Calculated properties

## Ti3FeAs2 (P-4m2)
r2SCAN results
volume of the unit cell: 90.60 Å³
number of formula units Z: 1

## Hf<sub>2</sub>RuRh (Fm-3m)
TM results
cell volume V: 268.6 Å³
number of atoms in the cell: 16